r2SCAN meta-GGA run on FeOsO4 in P2_12_12 finished: unit cell volume = 125.3 Å³, number of formula units Z = 2
r2SCAN meta-GGA run on LiLu2Pt in Fm-3m finished: unit cell volume (16 atoms) = 321.6 Å³, volume per atom = 20.10 Å³
PET-MAD-S 1.6 (machine-learned potential) run on Mg6SiAl in P4/mmm finished: unit cell volume (Z = 1) = 158.9 Å³
r2SCAN meta-GGA run on Rb2GdYO4 in P-3m1 finished: unit cell volume = 138.9 Å³, number of formula units Z = 1
DFT-LDA run on tetragonal YC2 in I4/mmm finished: unit cell volume = 78.21 Å³, number of formula units Z = 2
DFT (PBEsol) run on GaBNP in P3m1 finished: unit cell volume (4 atoms) = 46.81 Å³
HSE12s run on IrCu5 in R32 finished: unit cell volume (hexagonal axes, Z = 3) = 224.8 Å³
DFT (PBEsol) run on TiIrCoAl in F-43m finished: unit cell volume = 210.8 Å³, number of atoms in the cell = 16
HSE06 hybrid DFT run on Co4P4Se3S in R3 finished: unit cell volume (hexagonal axes) = 503.7 Å³, number of formula units Z = 3
r²SCAN+rVV10 run on CoGa2Al6 in P-62m finished: unit cell volume (9 atoms) = 139.2 Å³
DFT-LDA run on TiW2NbSi4 in Pmm2 finished: unit cell volume (8 atoms) = 116.6 Å³, volume per atom = 14.57 Å³
DFT (PBEsol) run on double perovskite Ba2YBiO6 in Fm-3m finished: unit cell volume (40 atoms) = 628.6 Å³
r2SCAN meta-GGA run on FeCoAl2 in P4/mmm finished: unit cell volume (4 atoms) = 46.96 Å³
r2SCAN meta-GGA run on Mg4Mn4Sn2SiGe in Imm2 finished: unit cell volume = 460.0 Å³, number of formula units Z = 2
HSE06 hybrid DFT run on TeSnO4 in P2_13 finished: unit cell volume (24 atoms) = 439.9 Å³
r2SCAN meta-GGA run on kesterite-type Cu2ZnGeS4 finished: unit cell volume = 296.5 Å³, number of atoms in the cell = 16
r2SCAN meta-GGA run on Cs2PbBr2ClI in I4mm finished: unit cell volume (14 atoms) = 646.2 Å³, volume per atom = 46.16 Å³
DFT (PBE) run on CoZnOTe in R3m finished: unit cell volume (hexagonal axes, 12 atoms) = 202.9 Å³
HSE06 hybrid DFT run on CaMn2P2 in P2_1/m (remark: doubtful: it relaxed to a cell whose proportions differ from the given one's by over 8%) finished: unit cell volume = 205.7 Å³, number of atoms in the cell = 10
r2SCAN meta-GGA run on Sc3HfB6 in Amm2 finished: unit cell volume = 225.0 Å³, number of formula units Z = 2
WC run on YNiSb in F-43m finished: unit cell volume (12 atoms) = 247.3 Å³
DFT (PBE) run on Al in Fm-3m finished: unit cell volume = 66.20 Å³, number of atoms in the cell = 4
r²SCAN+U run on orthorhombic Cs2MoO4 finished: unit cell volume (Z = 4) = 650.7 Å³
r2SCAN meta-GGA run on Gd2Pd2Cd in P4/mbm finished: unit cell volume (10 atoms) = 223.8 Å³, volume per atom = 22.38 Å³
MS-B86bl run on Mn3ZnC in Pm-3m finished: unit cell volume = 61.49 Å³, number of formula units Z = 1
PBEsol0 run on LiH3N3C3O3Cl in R3m finished: unit cell volume (hexagonal axes, 42 atoms) = 484.2 Å³
MACE-MPA-0 (machine-learned potential) run on La6CSb2 in Fm-3m finished: unit cell volume (Z = 4) = 1020 Å³
r²SCAN+U run on Sr2CuF6 in Cmce finished: unit cell volume = 480.2 Å³, number of atoms in the cell = 36
PBE+U run on Eu6Pt13Al4 in Im-3m finished: unit cell volume = 919.5 Å³, number of atoms in the cell = 46
PBE+D3(BJ) run on InSe in R3m finished: unit cell volume (hexagonal axes, 12 atoms) = 348.3 Å³, volume per atom = 29.03 Å³
r²SCAN+D3(BJ) run on PdSe2Br6 in P-1 finished: unit cell volume (9 atoms) = 276.3 Å³, volume per atom = 30.70 Å³
r2SCAN meta-GGA run on Pd6Ag3Ge in C2/m finished: unit cell volume = 313.4 Å³, number of formula units Z = 2